DFT results

When EuAl₃B₄O₁₂ [C2] is calculated with r2SCAN meta-GGA, the average Bader charge of Eu is 2.17 e, the average Bader charge of Al is 2.61 e, the average Bader charge of B is 2.43 e and the average Bader charge of O is -1.64 e.
We ran r²SCAN+rVV10 on Cs2NaCaCl5 [Cmc21] and found that its computed electronic band gap is 5.46 eV.
We ran r²SCAN+D3(BJ)-ATM on ScBi₃S₃Te₃ [Pm] and found that its formation energy per atom is -0.77 eV per atom.
We ran PET-OMat-S (machine-learned potential) on GaAl₃N₂PSb [Amm2] and found that its atomic volume is 16.8 A^3/atom.
When CaSnO3 [Cmcm] is calculated with r2SCAN meta-GGA, the average Bader charge of Ca is 1.59 e, the average Bader charge of Sn is 2.51 e and the average Bader charge of O is -1.37 e.
When 1T-PtS₂ (carriers: electrons) is calculated with a model fitted to full electron-phonon transport (PBEsol, on bands fitted to HSE06's, with spin-orbit coupling), the maximum n-type power factor is 52 μW/(cm K²).
When ZrTa2Mo2C5 [C2/m] (+1% biaxial strain in the (100) plane) is calculated with r2SCAN meta-GGA, the DOS near EF (about ±0.2 eV) is 0.218 states/eV per atom, the strain energy per atom is 4.141 meV/atom and the mean biaxial stress (tension positive) is 5.774 GPa.
We ran TM on IrRu [C2/m] and found that its atomic volume is 13.8 A^3/atom.
When Rh₆ScP₄ [P-6] is calculated with r2SCAN meta-GGA (remark: elastically unstable), the elastic modulus c11 is 337 GPa, the elastic modulus c12 is 143 GPa, the elastic modulus c13 is 146 GPa, the elastic modulus c33 is 235 GPa and the elastic modulus c44 is -2.1 GPa.
We ran HSE06+BSE on TlCs₂Cl₃ [Immm] ((001) in-plane biaxial strain of -1.5%) and found that its binding energy of the lowest zero-momentum exciton is 1.232 eV, its optical gap (lowest bright exciton) is 3.850 eV and its 589 nm refractive index with excitonic contributions included is 1.938.
When Fe₂Mn [Cmcm] ((100) in-plane biaxial strain of -2.4%) is calculated with r2SCAN meta-GGA, the minimum optical phonon frequency ω_min at the Γ point (imaginary modes negative) is 175.4 cm^-1.
We ran r²SCAN+U+rVV10 on Mn₃MgBr₈ [R-3m] and found that its Curie–Weiss θ is -0.49 K.
We ran r²SCAN+rVV10 on Fd-3m LiGa(111) on P-3m1 Sm2O2S(0001) and found that its minimum interfacial distance is 1.81 Å and its interfacial dipole energy is 0.634 eV.
We ran r²SCAN with spin–orbit coupling on Li2ScInO4 [P2/m] and found that its spin-orbit-induced spin splitting in the valence band is 0.00 meV, its k-linear spin-splitting coefficient of the valence band is 0.00 eV Å, its conduction band spin-splitting energy is 0.00 meV and its spin-splitting parameter α of the conduction band is 0.00 eV Å.
We ran HSE06 hybrid DFT on Cu₂Ti₃ [I4/mmm] (at 4 gigapascals) and found that its minimum optical phonon frequency ω_min at the Γ point (imaginary modes negative) is 161.0 cm^-1.
When amorphous As-Se-Ge (35 at.% Se and 25 at.% Ge, balance As) is calculated with r²SCAN+rVV10 (remark: a learned potential made the glass), the ε∞ is 11.1 and the ε(0) is 16.1.
When a dilute boron dopant on a germanium site (BGe) in Ru₂CaGe₂ [I4/mmm] is calculated with r2SCAN meta-GGA (remark: with a chemical potential of -1.0 eV for the replaced atom), the enthalpy of solution from the pure element is -0.32 eV.
We ran r²SCAN+U on Rb2Mn(SO4)2·6H2O [P21/c] and found that its rms displacement u_rms of H along [100] at T = 298 K is 0.193 Å, its RMS atomic displacement (H, b axis, 298 K) is 0.198 Å, its root mean square atomic displacement (H, ∥ c, 298 K) is 0.193 Å, its rms displacement u_rms of S along [100] at T = 298 K is 0.140 Å, its RMS atomic displacement (S, b axis, 298 K) is 0.136 Å and its root mean square atomic displacement (S, ∥ c, 298 K) is 0.130 Å.
We ran r2SCAN meta-GGA on InAg₂Nd [Fm-3m] and found that its ωp is 4.49 eV, its root mean square (RMS) electron velocity on the Fermi surface is 7.16 ×10⁵ m/s and its ρλ is 18.1 ×10⁻¹⁶ Ω m².
We ran DD-r²SCANH on ordered Sc₀.₆₂₅In₀.₃₇₅N [P4mm] and found that its computed largest eigenvalue gap in the neighborhood of the Fermi level is 1.265 eV and its computed energy gap between occupied and unoccupied states is 1.265 eV.
We ran r²SCAN+U on FeMgGe₂O₆ [C2/c] (600 K) and found that its κL,a is 4.5 W m⁻¹ K⁻¹, its b-axis lattice thermal conductivity is 4.2 W m⁻¹ K⁻¹ and its c-axis lattice thermal conductivity is 6.3 W m⁻¹ K⁻¹.
We ran r²SCAN+rVV10, harmonic on Ca4Te3S [P4/mmm] (element: S) and found that its lowest zone-center optical phonon frequency from r2SCAN (imaginary modes shown as negative) is 49 cm^-1, its highest Γ-point phonon frequency without LO-TO splitting (r2SCAN) is 266 cm^-1, its lowest r2SCAN phonon frequency at zone-boundary points q = G/2 (negative if imaginary) is 30 cm^-1, its max. imag. phonon freq. (r2SCAN, listed as negative, 0 if none) is 0 cm^-1, its maximum phonon energy ħω_max (r²SCAN) is 305 cm^-1 and its average phonon frequency (r2SCAN) is 138 cm^-1.
We ran r2SCAN meta-GGA on Ag8ZnAl4 [C2/m] and found that its imaginary part of the interband dielectric function at 0.5 eV is 72, its imaginary part of the interband dielectric function at 0.75 eV is 37, its imaginary part of the interband dielectric function at 1 eV is 24, its imaginary part of the interband dielectric function at 1.25 eV is 22, its imaginary part of the interband dielectric function at 1.5 eV is 19 and its imaginary part of the interband dielectric function at 2 eV is 17.
When antisite boron on the nitrogen sublattice (BN) in β-Li₃BN₂ (crystallographic site 4e, x/a = 0.07, y/b = 0.56, z/c = 0.78) is calculated with HSE06 hybrid DFT, the (+/0) defect level above the top of the valence band is 0.90 eV, the (+/0) defect level below the bottom of the conduction band is 3.80 eV, the (0/-) defect level above the top of the valence band is 2.58 eV, the (0/-) defect level below the bottom of the conduction band is 2.12 eV, the (-/2-) defect level above the top of the valence band is 3.36 eV and the (-/2-) defect level below the bottom of the conduction band is 1.34 eV.
We ran r2SCAN meta-GGA on Cr₂NiS₄ [C2/m] and found that its hole effective mass along the b axis is 0.62 m₀, its hole eff. mass (10° from a) is 2.3 m₀ and its effective mass of holes at 10° to the ab-plane normal is 3.8 m₀.
We ran r²SCAN+rVV10 on AgYCaSe₃ [P2₁/m] and found that its hole effective mass along the b axis is 0.30 m₀, its hole eff. mass (6° from bc-plane normal) is 2.0 m₀ and its mh* (6° from c) is 15 m₀.
We ran r2SCAN meta-GGA on Ga₅RhSr [P4/mmm] (remark: metallic, and in good metals electrons carry most of the heat) and found that its K/μ is 1.49, its compressional wave velocity is 4.47 km/s, its speed of sound (transverse waves) is 2.66 km/s, its mean acoustic wave velocity is 2.95 km/s, its Debye temp. is 326 K and its κL,min is 0.75 W m⁻¹ K⁻¹.
We ran r²SCAN+U on WRb₂F₇ [C2/c] and found that its magnetization M is 0.10 μB/atom.
We ran r2SCAN meta-GGA on YCuZn6 [R-3m] and found that its absorption cross section per unit volume of a small sphere in water from 400 to 700 nm is 16 μm²/μm³ and its absorption cross section per unit volume of a small sphere in water from 700 to 1350 nm is 3.0 μm²/μm³.
We ran r²SCAN+rVV10 shifted to the HSE06 gap on C₂₀H₁₈N₄O₁₂S₂ [P-1] and found that its long-wavelength limit of the optical refractive index n∞ is 1.79, its electronic dielectric constant is 3.19, its optical constant n at 589 nm is 1.84, its static electronic birefringence is 0.249, its birefringence at 589 nm is 0.287 and its V-number is 17.
We ran r2SCAN meta-GGA on CaAg2F4 [Cmmm] and found that its elastic modulus c11 is 38.5 GPa, its elastic modulus c12 is 27.9 GPa, its elastic modulus c13 is 47.0 GPa, its elastic modulus c22 is 62.9 GPa, its elastic modulus c23 is 37.7 GPa and its elastic modulus c33 is 95.5 GPa.
When Sn₂BiScBa₂O₉ [Cmmm] (in the unit cell of Ba₂ScBiPb₂O₉) is calculated with r2SCAN meta-GGA, the photon energy at which the absorption coefficient reaches 10 μm⁻¹ is 2.920 eV, the reflectance at 589 nm is 18.80 %, the optical constant n at 589 nm is 2.531, the extinction coefficient at 589 nm is 0.000, the optical constant n at 193 nm is 1.988 and the extinction coefficient at 193 nm is 1.125.